Simulation summary

r²SCAN predicts that La2YO4 (Fd-3m) has an intermediate-to-maximum principal plasma frequency ratio of 1, a solar absorptance of a flat surface of 82 %, a visible light transmittance of a film 10 nm thick of 79 %, a localized surface plasmon resonance quality factor −ε_1/ε_2 at 633 nm of 0.00, an optical reflectance for 633 nm light of 14 % and a polarization contrast in reflectance at 633 nm of 0 points.